1. Fe3ReO8 (space group P1, #1): hybrid DFT (HSE06) net moment 5.00 μB/formula unit